crystal; symmetry; system; method; remark; calculated surface band gap [eV]
MgIrF6; R-3; (0001) face, half a plane of Mg termination above 3 F; r²SCAN; -; 0.24
Ca3Mg2Cu2As4; P-3m1; (10-12) face, half a plane of Ca termination above Cu; r²SCAN; -; 0.57
NaN3; R-3m; (11-20) face, NaN3 termination above NaN3; r²SCAN; -; 4.48
SrMoSiO5; C2/c; (100) surface, ending in O over O and SrMoSiO; r²SCAN+U; -; 0.88
Pr3NbO4Cl6; P63/m; (10-10) surface, ending in Cl over Cl; r²SCAN; 4f levels left out; 3.28
YSnF7; P21/c; (100) face, F termination above F; r²SCAN; -; 5.65